DFT results

With PET-OMAD-S (machine-learned potential), we obtain for BiPt6Sb (I4mm, No. 107) a unit cell volume (Z = 2) of 272.0 Å³ and a volume per atom of 17.00 Å³.
With MS0, we obtain for In3Al2P3As2 (R3m) a unit cell volume (hexagonal axes) of 741.4 Å³ and a number of atoms in the cell of 30.